| crystal | space group | method | result |
|---|---|---|---|
| Cs2PbCl4 | I4/mmm | r²SCAN+rVV10 | average Bader volume per Cs atom 41.1 Å3; average Bader volume per Pb atom 22.5 Å3; average Bader volume per Cl atom 36.8 Å3 |
| Zr3CuZn2 | P4/mmm, tetragonal | r²SCAN | unscreened free-carrier plasma energy ħω_p 3.19 eV; lowest plasmon energy 14.94 eV; solar absorptance α_s (opaque) 45 %; light transmittance τ_v of a 10 nm layer 22 %; hyperbolic spectral bandwidth Δ(ħω) 0.00 eV; mean interband ε″ (800–2500 nm) 32 |